Calculated properties

We ran r2SCAN on Ir-193 Moessbauer spectrometry of PtIrHf (Cmcm) and found that its isomer shift against Ir metal (Ir) is 0.19 mm/s.

We ran r2SCAN on Ir-193 Moessbauer spectrometry of HfIr2Si (Cmcm) and found that its isomer shift against Ir metal (Ir) is 0.23 mm/s.

We ran r2SCAN on Ir-193 Moessbauer spectrometry of IrPtRbO6 (P312) and found that its isomer shift against Ir metal (Ir) is 0.93 mm/s.

We ran r2SCAN+rVV10 on Ir-193 Moessbauer spectrometry of IrY8Ge3Te4 (R-3m) and found that its isomer shift against Ir metal (Ir) is 3.21 mm/s.